DFT results

TiHfSi4 in Amm2 was studied in GGA-PBEsol, where its volume of the conventional unit cell equals 179.1 Å³ and its number of formula units Z equals 2.